[DFT-r2SCAN] YAu2Si (Cmcm): ΔE_hull = 45 meV atom⁻¹, crystal binding energy relative to isolated atoms = 4.62 eV per atom, density of states at the Fermi level = 0.36 per eV per atom, bare Sommerfeld coefficient = 3.36 mJ/(mol K²), crystallographic density Dx = 11.15 g/cm³, E_form (SOC) = -0.734 eV per atom
[PBEsol+DMFT] RuPdP (F-43m): Sommerfeld constant = 3.240 mJ/(mol K²)
[DFT-r2SCAN] Cu6Sn5 with 6/12 substitution of Cu atoms by Au and 2/10 substitution of Sn atoms by Zn: (V_compound − V_elements)/V_elements = -0.947 %, formation energy = -0.111 eV/atom, formation energy relative to competing phases = 0.026 eV/atom
[DFT-r2SCAN] BaCu2Si2 (Cmcm): ΔE_hull = 63 meV atom⁻¹, crystal binding energy relative to isolated atoms = 4.12 eV per atom, density of states at the Fermi level = 0.40 per eV per atom, bare Sommerfeld coefficient = 4.70 mJ/(mol K²), crystallographic density Dx = 5.13 g/cm³
[DFT-r2SCAN] ScFe6Sn6 (P6/mmm): phonon entropy at 50 K = 39 J/(mol K), phonon entropy at 100 K = 143 J/(mol K), phonon entropy at 200 K = 321 J/(mol K), phonon entropy at 298 K = 439 J/(mol K), phonon entropy at 600 K = 660 J/(mol K), phonon entropy at 1000 K = 824 J/(mol K)
[DFT-r2SCAN] SrCd2C3N6 (C2/m): mean linear thermal expansivity at 300 K = 9.360 ×10⁻⁶ K⁻¹, macroscopic Grüneisen parameter at 300 K = 1.086, isobaric heat capacity Cp at T = 300 K = 210.4 J/(mol K), absolute entropy at 298.15 K = 254.9 J/(mol K)
[DFT-r2SCAN] CaNiSn (P21/c): ΔE_hull = 18 meV atom⁻¹, crystal binding energy relative to isolated atoms = 3.82 eV per atom, density of states at the Fermi level = 0.32 per eV per atom, bare Sommerfeld coefficient = 2.25 mJ/(mol K²), crystallographic density Dx = 5.37 g/cm³, E_form (SOC) = -0.484 eV per atom
[DFT-r2SCAN] Ba2CaB6O12 (R-3c): CV,m at 50 K = 69 J/(mol K), CV,m at 100 K = 153 J/(mol K), CV,m at 200 K = 248 J/(mol K), CV,m at 298 K = 315 J/(mol K), CV,m at 600 K = 428 J/(mol K), CV,m at 1000 K = 481 J/(mol K)
[PBEsol+DMFT] RuCo2Cu (I-4m2): Sommerfeld constant = 38.756 mJ/(mol K²)
[PBEsol+DMFT] HfTi2N2(100) slab (Immm), thickness t = 4.6 Å: Sommerfeld constant = 9.605 mJ/(mol K²)
[DFT-r2SCAN] Y2ScRu (Imm2): ΔE_hull = 90 meV atom⁻¹, crystal binding energy relative to isolated atoms = 4.89 eV per atom, density of states at the Fermi level = 0.86 per eV per atom, bare Sommerfeld coefficient = 8.12 mJ/(mol K²), crystallographic density Dx = 5.54 g/cm³
[DFT-r2SCAN] Ag2CdO4 (I41/amd): CV,m at 50 K = 35.0 J/(mol K), CV,m at 100 K = 68.6 J/(mol K), CV,m at 200 K = 114.8 J/(mol K), CV,m at 298 K = 140.0 J/(mol K), CV,m at 600 K = 164.5 J/(mol K), CV,m at 1000 K = 170.8 J/(mol K)
[r²SCAN+rVV10] zinc gallium tin oxide glass (Ga/(Zn+Ga+Sn) = 0.26, Sn/(Zn+Ga+Sn) = 0.18) (remark: a learned potential made the glass): vibrational entropy at 300 K = 2.57 k_B per atom, zero-point energy per atom = 63.7 meV atom⁻¹
[PBEsol+DMFT] Ta4Fe5Ge (P4/mmm), same cell size and shape as V4Fe5Ge: Sommerfeld constant = 74.83 mJ/(mol K²)
[DFT-PBEsol] Ti2VCN2 (I4/mmm): lowest zone-centre optic mode frequency (negative when imaginary) = 227.2 cm^-1, mean linear thermal expansivity at 300 K = 6.884 ×10⁻⁶ K⁻¹, macroscopic Grüneisen parameter at 300 K = 1.887, isobaric heat capacity Cp at T = 300 K = 110.04 J/(mol K), absolute entropy at 298.15 K = 90.96 J/(mol K)
[r²SCAN+rVV10] Sr5OSe4 (I4): CV,m at 50 K = 99 J/(mol K), CV,m at 100 K = 183 J/(mol K), CV,m at 200 K = 229 J/(mol K), CV,m at 298 K = 240 J/(mol K), CV,m at 600 K = 247 J/(mol K), CV,m at 1000 K = 249 J/(mol K)
[DFT-r2SCAN] Pt5InBi (P4/mmm): ΔE_hull = 56 meV atom⁻¹, crystal binding energy relative to isolated atoms = 5.00 eV per atom, density of states at the Fermi level = 0.32 per eV per atom, bare Sommerfeld coefficient = 5.25 mJ/(mol K²), crystallographic density Dx = 16.94 g/cm³, E_form (SOC) = -0.200 eV per atom
[DFT-r2SCAN] BaNi6P2 (P4/mmm): ΔE_hull = 91 meV atom⁻¹, crystal binding energy relative to isolated atoms = 4.54 eV per atom, density of states at the Fermi level = 0.90 per eV per atom, bare Sommerfeld coefficient = 18.99 mJ/(mol K²), crystallographic density Dx = 6.86 g/cm³
[r²SCAN+rVV10, harmonic, at constant volume] C21N (P-1): harmonic vibrational heat capacity at 298 K calculated with r2SCAN = 189 J/(mol K)
[DFT-r2SCAN] Ca5Ag5Zn2 (C2/m): ΔE_hull = 48 meV atom⁻¹, crystal binding energy relative to isolated atoms = 2.56 eV per atom, density of states at the Fermi level = 0.51 per eV per atom, bare Sommerfeld coefficient = 14.5 mJ/(mol K²), crystallographic density Dx = 4.87 g/cm³
[DFT-r2SCAN] Zn12In (I4/mmm): ΔE_hull = 70 meV atom⁻¹, crystal binding energy relative to isolated atoms = 1.47 eV per atom, density of states at the Fermi level = 0.30 per eV per atom, bare Sommerfeld coefficient = 9.2 mJ/(mol K²), crystallographic density Dx = 7.34 g/cm³
[DFT-r2SCAN] La2CuP2O (C2/m): CV,m at 50 K = 36.0 J/(mol K), CV,m at 100 K = 82.2 J/(mol K), CV,m at 200 K = 122.4 J/(mol K), CV,m at 298 K = 135.6 J/(mol K), CV,m at 600 K = 145.8 J/(mol K), CV,m at 1000 K = 148.2 J/(mol K)
[r²SCAN+rVV10] AuInSnSe3 (Cmcm): CV,m at 50 K = 72.6 J/(mol K), CV,m at 100 K = 117.0 J/(mol K), CV,m at 200 K = 139.8 J/(mol K), CV,m at 298 K = 145.2 J/(mol K), CV,m at 600 K = 148.2 J/(mol K), CV,m at 1000 K = 149.4 J/(mol K)
[DFT-r2SCAN] Ni4RhAl5 (P4/mmm): ΔE_hull = 11 meV atom⁻¹, crystal binding energy relative to isolated atoms = 4.96 eV per atom, density of states at the Fermi level = 0.37 per eV per atom, bare Sommerfeld coefficient = 8.8 mJ/(mol K²), crystallographic density Dx = 6.51 g/cm³